Computed values

formula; symmetry; functional; result
DyCu4Be intermetallic; P-6m2; r²SCAN; "cell volume (6 atoms) 83.46 Å³; volume per atom 13.91 Å³"
NiAgCu3 intermetallic; R3m; EAM (force field); cell volume (hexagonal axes, 15 atoms) 195.8 Å³
cubic BaTiO3; -; PET-OMAD-S+D3(BJ) (machine-learned potential); "cell volume (Z = 1) 61.48 Å³; volume per atom 12.30 Å³"
Mg3MoO6 (magnesium molybdenum oxide); R3; PET-OMat-S (machine-learned potential); "cell volume (hexagonal axes) 324.2 Å³; number of atoms in the cell 30"
Ti6C; P-31m; r²SCAN; "cell volume (7 atoms) 110.7 Å³; volume per atom 15.82 Å³"
Nb6AgPd3 intermetallic; Amm2; PET-OMat-S (machine-learned potential); cell volume (20 atoms) 346.9 Å³
TiGeO4; P-42_1m; r²SCAN; cell volume (12 atoms) 118.9 Å³
MgIr2Cu intermetallic; C2/m; r²SCAN; cell volume (Z = 2) 112.5 Å³
LaB4 (lanthanum boride); P4/mbm; B3LYP; cell volume (Z = 4) 227.0 Å³
ordered Cd0.5Hg0.5S0.5Se0.5; R3m; GGA-PBE; "cell volume (hexagonal axes, 12 atoms) 344.3 Å³; volume per atom 28.69 Å³"
ThC4 (thorium carbide); P-3m1; r²SCAN; cell volume (10 atoms) 137.9 Å³
In5GaP5As; P3m1; revM06; "cell volume 301.2 Å³; number of formula units Z 1"
ordered Sc0.5In0.5N; P3m1; r²SCAN; "cell volume 143.9 Å³; number of atoms in the cell 12"
ε-InSe; -; rev-vdW-DF2; cell volume (8 atoms) 239.0 Å³
ordered In0.8Al0.2N; R3m; GGA-PBEsol; "cell volume (hexagonal axes) 433.8 Å³; number of atoms in the cell 30"
U2NBiSe2; P-4m2; SevenNet-0 (machine-learned potential); "cell volume 131.9 Å³; number of atoms in the cell 6"